DFT results

InAlCu2Se4 [I-4, no. 82] was studied in PET-OMAD-S (machine-learned potential), where its unit-cell volume equals 362.5 Å³ and its number of formula units Z equals 2.